With PET-OMAD-S (machine-learned potential), we obtain for KLaTi2O6 [Amm2] a conventional cell volume (Z = 2) of 239.7 Å³. Calculations on gallium antimonide-I with r²SCAN yield a conventional cell volume (8 atoms) of 230.5 Å³ and a volume per atom of 28.82 Å³. With PET-OMat-S (machine-learned potential), we obtain for trigonal CuIn2SnBi [P3m1, trigonal] a conventional cell volume (5 atoms) of 133.0 Å³. With r²SCAN, we obtain for LaScO [P4/nmm] a conventional cell volume of 152.7 Å³ and a number of atoms in the cell of 6. Calculations on D022 Ni3Ta [I4/mmm, tetragonal] with GGA-PBEsol yield a conventional cell volume of 95.23 Å³, a number of formula units Z of 2 and a volume per atom of 11.90 Å³. Calculations on hexagonal Zr5MnIn3 [P63/mcm, hexagonal] with r²SCAN yield a conventional cell volume (18 atoms) of 393.3 Å³. With r²SCAN, we obtain for monoclinic Ca2TiIrO6 [P21/c, monoclinic] a conventional cell volume (20 atoms) of 226.0 Å³. With GGA-PBEsol, we obtain for HfNiGe [Pnma] a conventional cell volume (12 atoms) of 178.8 Å³ and a volume per atom of 14.90 Å³.